Within HSE, Ga migration by the interstitial mechanism in In2O3 in Ia-3 (bixbyite, charge +3) is found to have a barrier to long-range migration in three dimensions of 1.16 eV. Interstitial He (He(i)) diffusion in zincblende cadmium(II) telluride (neutral charge state) was studied in HSE, where its barrier to long-range migration in three dimensions equals 0.38 eV. Interstitial Ag (Ag(i)) diffusion in delafossite silver indium oxide in R-3m (ion charge: 1, path: the easiest) was studied in HSE06 on a learned potential's paths, where its activation barrier for hopping equals 0.02 eV. Within RPA+ on HSE06's orbitals, As-vacancy-assisted migration of As-site S in zincblende aluminium arsenide (2- charge state) (remark: The program warned of gap_may_close; this method missed its lab check) is found to have an E_mig for diffusion in three dimensions of 2.85 eV. Within HSE, interstitial B (B(i)) diffusion in rhombohedral yttrium oxide fluoride (3+ charge state) (remark: In r2SCAN a form with the displaced host atom further from the guest, or the host further rearranged, lies up to 0.2 eV below the lowest compact form; In r2SCAN the search met a form with two or more host atoms on other elements' sites, 1.2 eV under the path's top) is found to have a migration barrier in the (0 0 1) plane of 1.00 eV. Ta-vacancy-assisted migration of Ta-site Al in rocksalt tantalum(IV) carbide was studied in r²SCAN (remark: The lowest form has the vacancy as far from the guest as the definition allows, so they may repel, and be kept together only by the definition), where its barrier to long-range migration in three dimensions equals 5.00 eV and its highest saddle-point energy for solute jumps equals 2.13 eV. Ca migration by the interstitial mechanism in Si3N4 (β-phase, charge +2) was studied in CCSD(T) embedded in RPA+ (remark: this method missed its lab check), where its activation energy for migration along [0 0 1] equals 0.14 eV. Within r²SCAN, Ge migration by the interstitial mechanism in Si in Fd-3m (diamond-cubic, charge +2) (remark: In r2SCAN, at the highest saddle, a mostly empty level lies below the host's valence edge, so the defect may not quite hold this charge there) is found to have a barrier to long-range migration in three dimensions of 1.44 eV. Interstitial Na (Na(i)) diffusion in garnet Y3Al5O12 (1+ charge state) was studied in r²SCAN, where its migration barrier Em in the [1 -1 1] direction equals 0.43 eV and its upper bound to the energy barrier for migration in three dimensions equals 0.72 eV. Within r²SCAN, interstitial Ni (Ni(i)) diffusion in monoclinic hafnium dioxide (neutral charge state) is found to have a migration barrier in the (1 0 0) plane of 1.83 eV and an upper bound to the energy barrier for migration in three dimensions of 3.07 eV. Within r2SCAN on a learned potential's paths, N migration by the interstitial mechanism in Zr2InN in P63/mmc (path: the easiest) is found to have an activation barrier for hopping of 1.21 eV. Al migration by the vacancy mechanism in purple plague (AuAl2) in Fm-3m (path: the easiest) was studied in r2SCAN on a learned potential's paths, where its activation barrier for hopping equals 1.07 eV. Ni migration by the interstitial mechanism in WSe2 (bulk 2H, charge 0) was studied in RPA+ on r2SCAN's orbitals (remark: this method missed its lab check), where its migration barrier in the (0 0 1) plane equals 1.11 eV. Within r2SCAN on a learned potential's paths, Sr migration by the vacancy mechanism in SrRhZn3 in P4/nmm (path: the easiest) is found to have an activation barrier for hopping of 1.05 eV. Within RPA+ on HSE06's orbitals, Zr-vacancy-assisted migration of Zr-site La in monoclinic zirconium oxide (5- charge state) (remark: this method missed its lab check) is found to have an activation energy for migration along [0 0 1] of 2.87 eV. Within RPA+ on r2SCAN's orbitals, interstitial Al (Al(i)) diffusion in zincblende gallium monophosphide (3+ charge state) is found to have an E_mig for diffusion in three dimensions of 1.18 eV. Interstitial Al (Al(i)) diffusion in hexagonal boron nitride (1+ charge state) was studied in RPA+ on HSE06's orbitals (remark: this method missed its lab check), where its migration barrier in the (0 0 1) plane equals 0.11 eV. Within RPA+ on r2SCAN's orbitals, interstitial N (N(i)) diffusion in ordered crystalline indium gallium zinc oxide (1- charge state) (remark: this method missed its lab check) is found to have an activation energy for migration along [0 1 0] of 1.04 eV. Within HSE, interstitial Ag (Ag(i)) diffusion in ordered ferroelectric hafnium zirconate (1+ charge state) is found to have a migration barrier Em in the [1 0 0] direction of 1.22 eV. V(O) migration in monoclinic lanthanum orthotantalate in P2_1/c (ion charge: -2, path: the easiest) was studied in HSE06 on a learned potential's paths, where its activation barrier for hopping equals 0.43 eV. Interstitial Hf (Hf(i)) diffusion in zincblende gallium monoarsenide (1+ charge state, unpaired electrons: 3) was studied in RPA+ on HSE06's orbitals (remark: The search reached its limit of time before it had tried every likely hop, so a lower path is likelier than usual; If the spin changes on the way, to 1 unpaired electrons, the barrier in r2SCAN could be as low as 0.88 eV), where its E_mig for diffusion in three dimensions equals 1.82 eV. Interstitial Hf (Hf(i)) diffusion in 4H-carborundum (neutral charge state) was studied in HSE (remark: The lowest form's or the saddle's largest moves, in the smaller cell and then in HSE06, add up to over 0.8 Å, so HSE06's value is less sure), where its migration barrier in the (0 0 1) plane equals 1.99 eV. Within r2SCAN on a learned potential's paths, V(Mg) migration in magnesium selenite in Pnma (ion charge: 2, path: the easiest) is found to have an activation barrier for hopping of 1.97 eV. Within RPA+ on r2SCAN's orbitals, Ti-vacancy-assisted migration of Ti-site Y in anatase titanium(IV) oxide (5- charge state) (remark: The guest and the vacancy have formal charges of one sign, so they may repel, and be kept together only by the definition; this method missed its lab check) is found to have an activation energy for migration along [0 1 0] of 1.98 eV. Within r2SCAN+rVV10 on a learned potential's paths, Te migration by the vacancy mechanism in rhombohedral Sb2Te3 in R-3m (charge: -2, path: the easiest) is found to have an activation barrier for hopping of 0.80 eV. Within HSE, interstitial B (B(i)) diffusion in bulk 2H-molybdenum(IV) sulfide (1+ charge state) is found to have a migration barrier in the (0 0 1) plane of 0.52 eV. Interstitial As (As(i)) diffusion in bixbyite yttrium(III) oxide (3+ charge state) was studied in r²SCAN, where its barrier to long-range migration in three dimensions equals 2.00 eV. Interstitial Cl (Cl(i)) diffusion in tetragonal tin(II) oxide (1+ charge state) was studied in CCSD(T) embedded in RPA+ (remark: this method missed its lab check), where its migration barrier in the (0 0 1) plane equals 1.23 eV. Interstitial He (He(i)) diffusion in zincblende zinc telluride (neutral charge state) was studied in RPA+ on r2SCAN's orbitals (remark: this method missed its lab check), where its E_mig for diffusion in three dimensions equals 0.59 eV.